Compound	Space group	Method	Result
Fe3Co2Pt	P4/mmm, No. 123	MACE-MPA-0 (machine-learned potential)	unit cell volume (Z = 2) 150.5 Å³
La3Cu4Sn4	I-43m, No. 217	r2SCAN	volume of the conventional unit cell (22 atoms) 515.0 Å³; volume per atom 23.41 Å³
KLiCdO2	C2/m	LDA	unit cell volume (20 atoms) 288.8 Å³
Y2Ni4Sn3	Cmce, No. 64	r2SCAN	unit cell volume 646.9 Å³; number of atoms in the cell 36
Ti4V2NiPd	Pmmm	r2SCAN	volume of the unit cell (Z = 1) 117.6 Å³
NaBaHgSb	F-43m, No. 216	PBEsol+D3	conventional cell volume 489.9 Å³; number of formula units Z 4; volume per atom 30.62 Å³
Hf2As	I4/mmm, No. 139	PET-MAD-S 1.6 (machine-learned potential)	unit cell volume 228.4 Å³; number of formula units Z 4; volume per atom 19.03 Å³
CsKMnH6	F-43m, No. 216	PBEsol	cell volume 612.4 Å³; number of atoms in the cell 36
Mg4Cd10SnTe16	I-42m	r²SCAN+rVV10	volume of the unit cell 2143 Å³; number of atoms in the cell 62; volume per atom 34.57 Å³
Zn4N2Te	R3, No. 146	r2SCAN	volume of the unit cell (hexagonal axes) 441.8 Å³; number of atoms in the cell 21
Ni3Al4	C2/m, No. 12	PBE	cell volume (Z = 2) 202.5 Å³
PbSnSSe	R3m, No. 160	PBEsol	unit cell volume (hexagonal axes) 322.5 Å³; number of formula units Z 3; volume per atom 26.88 Å³
TiRu4Si2Ge	Pmmm	r2SCAN	unit cell volume (8 atoms) 105.5 Å³
zinc-blende ZnSe	F-43m	PBE+D3(BJ)	unit-cell volume (Z = 4) 186.0 Å³
Bi2O3	Cmc2_1, No. 36	PBE	volume of the unit cell (Z = 4) 340.6 Å³; volume per atom 17.03 Å³
BaRuBH	P4/nmm, No. 129	r2SCAN	volume of the unit cell 147.4 Å³; number of atoms in the cell 8